1. YRuCu (space group Imma), +1% biaxial strain in the (001) plane: DFT-PBEsol N(E) within ~0.2 eV of E_F 0.662 states/eV per atom, strain energy per atom 2.010 meV per atom, ⟨σ_∥⟩ (tension positive) 1.846 GPa
2. trigonal ZnSbP (space group P3m1): DFT-PBEsol N(E) within ~0.2 eV of E_F 0.355 states/eV per atom, average Fermi velocity 9.091 10⁵ m/s
3. tetragonal SrSiP (space group P4/nmm): OFR2 N(E) within ~0.2 eV of E_F 0.299 states/eV per atom
4. tetragonal CdAu2Al (space group P4/mmm): r2SCAN+SOC N(E) within ~0.2 eV of E_F 0.255 states/eV per atom, average Fermi velocity 11.70 10⁵ m/s
5. tetragonal Hf5CoZn4 (space group P4/mmm): DFT-PBEsol N(E) within ~0.2 eV of E_F 0.500 states/eV per atom, G_VRH 33.55 GPa, Hill Young's modulus E_H 92.96 GPa, elastic stiffness coefficient c11 178.2 GPa, elastic stiffness coefficient c12 115.1 GPa, elastic stiffness coefficient c13 118.3 GPa
6. tetragonal Au5Cu3 (space group I4mm), under 4 GPa pressure: AM05 N(E) within ~0.2 eV of E_F 0.260 states/eV per atom
7. trigonal NbMoN (11-20) (space group P3m1), 7.7-Å-thick slab: DFT-PBEsol N(E) within ~0.2 eV of E_F 0.834 states/eV per atom
8. SrNiMnZn (space group R3m): DFT-HSE06 N(E) within ~0.2 eV of E_F 0.492 states/eV per atom, spin polarization near E_F -20.03 %, largest local magnetic moment (spin contribution) 4.370 μ_B
9. orthorhombic Sr2AuSi (space group Amm2): PBEsol+SOC N(E) within ~0.2 eV of E_F 0.556 states/eV per atom, average Fermi velocity 3.470 10⁵ m/s
10. tetragonal dizirconium carbide (Zr2C) (space group P42/mnm): SCAN N(E) within ~0.2 eV of E_F 0.676 states/eV per atom
11. tetragonal indium bismuthide (InBi) (space group P4/mmm): rSCAN N(E) within ~0.2 eV of E_F 0.557 states/eV per atom
12. monoclinic Ir3PtAl4 (space group P2/m): rSCAN N(E) within ~0.2 eV of E_F 0.324 states/eV per atom